Calculated properties

## IrPS (space group P213), P vacancy
r2SCAN with HSE06 band edges results
number of unpaired electrons in the +1 charge state: 0.00
number of unpaired electrons in the 0 charge state: 1
number of unpaired electrons in the -1 charge state: 0.00
number of unpaired electrons in the -2 charge state: 1

## orthorhombic C6H4Ag2N8 (space group Pna21), Si_N center, site 4a at 0.15 0.28 0.47
r2SCAN+rVV10 with HSE06 band edges results
number of unpaired electrons in the +1 charge state: 0.00
number of unpaired electrons in the 0 charge state: 1
number of unpaired electrons in the -1 charge state: 0.00

## tetragonal Be2GeSiAs4 (space group I-4), Va_Be center, site 2a at 0 0 0
r2SCAN with HSE06 band edges results
remark: further charges may be stable
number of unpaired electrons in the -1 charge state: 1
number of unpaired electrons in the -2 charge state: 0.00

## BaAsSe3 (space group P21/c), Sb on Se's site, site 4e at 0.36 0.5 0.27
r2SCAN+rVV10 with HSE06 band edges results
remark: further charges may be stable
number of unpaired electrons in the +3 charge state: 0.00
number of unpaired electrons in the +2 charge state: 1
number of unpaired electrons in the 0 charge state: 1
number of unpaired electrons in the -1 charge state: 0.00

## zinc-blende indium monoarsenide, Ni_i center
r2SCAN+rVV10 with HSE06 band edges results
remark: further charges may be stable
number of unpaired electrons in the +1 charge state: 1

## shandite Co3InSnS2, N_S center
r2SCAN with HSE06 band edges results
number of unpaired electrons in the +1 charge state: 0.00
number of unpaired electrons in the 0 charge state: 1
number of unpaired electrons in the -1 charge state: 0.00

## monoclinic TiSnO3 (space group P21/m), Va_O center, site 2e at 0.81 0.25 0.33
r2SCAN+rVV10 with HSE06 band edges results
number of unpaired electrons in the +2 charge state: 0.00
number of unpaired electrons in the +1 charge state: 1
number of unpaired electrons in the 0 charge state: 0.00
number of unpaired electrons in the -1 charge state: 1
number of unpaired electrons in the -2 charge state: 0.00

## orthorhombic silver sesquioxide (space group Fdd2), F_O center, site 8a at 0 0 0.09
r2SCAN with HSE06 band edges results
remark: further charges may be stable
number of unpaired electrons in the +1 charge state: 0.00
number of unpaired electrons in the 0 charge state: 1